hybrid DFT (HSE06) predicts that Li2InAlSeS3 [P1] (remark: doubtful: it includes the strain energy of another functional's geometry) has an E_mix (ref. Li₂InAlSe₄ and Li₂InAlS₄, both I4̄) of 3.256 meV per atom.